Formula; Symmetry; System; Theory; Remark; Result
MgAl2S4 (magnesium thioaluminate); Fd-3m, cubic; -; DFT-r2SCAN; -; "EFG asymmetry parameter η at the S site 0.00; S quadrupolar coupling magnitude 2.77 MHz; highest zero-field quadrupole resonance frequency of the S nuclei 1.39 MHz"
Ba2Ru2AsP; Imma, orthorhombic; -; BEEF-vdW; -; electronic density of states near the Fermi level (within about 0.4 eV) 0.629 states/eV per atom
BiTi2TaO8; C2/m, monoclinic; -; DFT-r2SCAN; -; "occupation n_5d per Ta atom 2.3; occupied Ta 5d band center relative to the valence band maximum -4.50 eV; occupation n_2p per O atom 4.9; occupied O 2p band center relative to the valence band maximum -3.16 eV"
MgZn3O4; Cm, monoclinic; -; DFT-r2SCAN; -; magnetic moment per atom 0.0 μB per atom
Ba3AgAs4; Immm, orthorhombic; -; r2SCAN+rVV10; -; "reflectivity at 450 nm 32 %; reflectivity at 550 nm 29 %; reflectivity at 633 nm 37 %; reflectivity at 650 nm 38 %"
MgHfN2; R-3m, rhombohedral; p-type transport; HSE06 + spin-orbit coupling; -; "Seebeck coefficient (1e+18 cm⁻³ doping, 900 K) 743 μV K⁻¹; Seebeck coefficient (1e+19 cm⁻³ doping, 900 K) 545 μV K⁻¹; Seebeck coefficient (1e+20 cm⁻³ doping, 900 K) 350 μV K⁻¹; Seebeck coefficient (1e+21 cm⁻³ doping, 900 K) 173 μV K⁻¹"
MgMoO4 (magnesium molybdate); Cmcm, orthorhombic; at 600 K; DFT-r2SCAN; -; "50% quantile of the κL-weighted phonon frequency distribution for a 100 nm grain size 98 cm-1; 90% quantile of the κL-weighted phonon frequency distribution for a 100 nm grain size 337 cm-1"
TiAt2; P-3m1, trigonal; -; r2SCAN+rVV10; -; "root-mean-square displacement of Ti along one axis at 0 K 0.053 Å; root-mean-square displacement of At along one axis at 0 K 0.039 Å"
SrLa2Se2F4; I4/mmm, tetragonal; -; SevenNet-0+D3(BJ) (machine-learned potential); -; "single-crystal elastic constant C44 28.61 GPa; Poisson's ratio (Voigt–Reuss–Hill average) 0.292; isotropic aggregate VP 4.251 km/s; speed of sound (shear waves, polycrystal) 2.305 km/s; ΘD (elastic) 287.8 K"
SrTe(100) covered by RuSi(100); -; -; r2SCAN+rVV10; -; "W_sep 1.46 J m⁻²; shortest film–substrate distance 2.70 Å; dipole-induced potential shift at the interface 0.83 eV"
Si2TiS3Se3; P3m1, trigonal; -; SCAN; doubtful: it includes the strain energy of another functional's geometry; formation enthalpy -0.8 eV/atom
La3CBr5; C2/c, monoclinic; -; DFT-HSE06; -; "calculated Eg (direct) 3.12 eV; calculated band gap in the presence of spin-orbit coupling 2.99 eV"